First-principles data

1. α-RbN3 (I4/mcm, tetragonal): HSE06 unit cell volume (16 atoms) 309.9 Å³, volume per atom 19.37 Å³
2. Sn3As4 (P6_3/m, hexagonal): PBEsol volume of the conventional unit cell (Z = 2) 455.9 Å³, volume per atom 32.56 Å³
3. BeZnTe2 (P3m1, trigonal): PBEsol volume of the unit cell (4 atoms) 99.89 Å³
4. BaPbZr2O6 (Pmm2, orthorhombic): vdW-DF volume of the unit cell (Z = 1) 155.8 Å³
5. Sr2CuO2Br2 (I4/mmm, tetragonal): BLYP (remark: it relaxed far from the starting structure) cell volume V (Z = 2) 458.1 Å³
6. Ni3TeSe (P2_1/m, monoclinic): r²SCAN+rVV10 conventional cell volume (Z = 2) 156.7 Å³
7. CrAsTe4 (P2/m, monoclinic): r²SCAN+rVV10 volume of the unit cell (6 atoms) 161.5 Å³
8. Ag4MnO3S (P1, triclinic): r²SCAN+rVV10 unit cell volume 1055 Å³, number of formula units Z 8
9. NbAl (Cmme): r2SCAN unit cell volume 135.0 Å³, number of atoms in the cell 8
10. HfTiN2 (P-3m1, trigonal): PBEsol volume of the unit cell 82.96 Å³, number of formula units Z 2
11. Zr2Pd2AlSb (I-42d, tetragonal): r²SCAN+rVV10 volume of the conventional unit cell 490.9 Å³, number of atoms in the cell 24
12. C16H20N2O2 (P1, triclinic): r²SCAN+rVV10 unit-cell volume 661.6 Å³, number of formula units Z 2
13. Ba (Im-3m, cubic): vdW-DF-cx conventional cell volume (2 atoms) 115.6 Å³, volume per atom 57.80 Å³
14. Ga4NAs2P (R3m, rhombohedral): PET-OMAD-S (machine-learned potential) volume of the unit cell (hexagonal axes) 456.8 Å³, number of formula units Z 3
15. Sc2IrCo (Fm-3m, cubic): LAK unit-cell volume (16 atoms) 272.1 Å³
16. β-AlGaO3: PBE unit cell volume (20 atoms) 204.1 Å³, volume per atom 10.20 Å³
17. Fr3KH4 (Cmmm): r²SCAN+rVV10 unit cell volume 486.1 Å³, number of atoms in the cell 16
18. Al5N2AsSb2 (R3m, rhombohedral): PBEsol unit cell volume (hexagonal axes, Z = 3) 554.2 Å³
19. Ba2Ag (I4/mmm, tetragonal): r2SCAN unit cell volume 262.4 Å³, number of atoms in the cell 6
20. rocksalt NbC: SevenNet-0 (machine-learned potential) volume of the unit cell 91.41 Å³, number of formula units Z 4
21. AgCd3SeI5 (Cm, monoclinic): HSE06 cell volume 784.0 Å³, number of formula units Z 2, volume per atom 39.20 Å³
22. HfV2TiSi8 (Amm2, orthorhombic): PBEsol unit-cell volume 332.0 Å³, number of formula units Z 2
23. Mg3TiCoRh3 (I2_12_12_1, orthorhombic): r2SCAN volume of the unit cell (Z = 4) 455.6 Å³
24. SrCa7N4H4 (R3m, rhombohedral): PBEsol unit cell volume (hexagonal axes) 766.1 Å³, number of formula units Z 3, volume per atom 15.96 Å³